Compound, Symmetry, Method, Electron effective mass me* along the b direction [mₑ], Electron effective mass along the a axis [mₑ], Electron effective mass along the c axis [mₑ]
WCsAsO6, "Ima2, No. 46", DFT-r2SCAN, 1.1, 1.3, 2.4